Crystal  Space group  System  Method  Remark  Result  experiment
Ca2Ni7AlP3  I-4m2  -  r2SCAN  -  interband imaginary permittivity ε″ at 3 eV 7.1; interband imaginary permittivity ε″ at 5 eV 5.9  -
Rb5PdAs2  P63/mmc  -  r²SCAN+rVV10  -  volume 36.9 Å^3/atom  -
Hf4TiN5  R-3m  -  r2SCAN  -  shortest Ti–N bond length 2.19 angstrom; shortest Hf–N bond length 2.22 angstrom  -
ScFeZn4  F-43m  -  r2SCAN  -  total magnetic moment per atom 0.00 μB per atom  -
RuPtO4  Cmmm  under biaxial strain of +2.4% in the (001) plane  r2SCAN  -  minimum optical phonon frequency ω_min at the Γ point (imaginary modes negative) 135.2 cm^-1  -
Mg4SiGe3P2As6  P1  under uniaxial strain of +0.75% in the [001] direction  PBEsol  -  calculated minimum direct band gap 1.055 eV  -
C21H36O8  P1  -  r²SCAN+rVV10  -  energy above the hull (EAH) 114 meV per atom; cohesive energy Ec 4.51 eV per atom; density ρ 1.34 g/cc  -
Ag2CuPTe4  I-4  n-type carriers  HSE06 with spin–orbit coupling  -  (S²σ/τ)_max at T = 300 K 5.4 ×10¹⁰ W/(m K² s); (S²σ/τ)_max at T = 600 K 15 ×10¹⁰ W/(m K² s); (S²σ/τ)_max at T = 900 K 26 ×10¹⁰ W/(m K² s)  -
Sc8Te3  C2/m  (100) surface, ending in Sc over Sc and Sc and, on the other side, ending in ScTe2 over Te  r2SCAN  -  average surface energy 1.01 J/m2; half the trace of the mean surface stress tensor (tensile positive) 0.7 N/m  -
chalcopyrite CdGeP2  I-42d  -  r2SCAN  -  heat of formation -0.17 eV per atom  formation enthalpy = -97.2 kJ/mol
Sr2Fe2O5  Fmmm  -  r²SCAN+U  -  shear modulus G 54.2 GPa; Young's modulus E 142 GPa; Poisson ratio (ν) 0.31; density ρ 4.94 g/cc; bulk modulus of elasticity 120 GPa; universal elastic anisotropy index 0.29  -
Ag2ZnSnS4  I-4  -  r²SCAN with spin–orbit coupling  The undoped crystal's own electrons and holes change the coefficient by 10 μV/K or more up to 10¹⁸ per cm³ at 900 K, and the second set's often at heavier doping and lower temperature too. Those values hang on the gap, and on giving electrons and holes the same relaxation time. r2SCAN usually makes a gap too narrow. HSE06 gives these bands a gap of 1.63 eV  intrinsic carrier concentration ni at T = 600 K 2.5e+15 per cm³; intrinsic carrier concentration ni at T = 900 K 1.2e+17 per cm³  -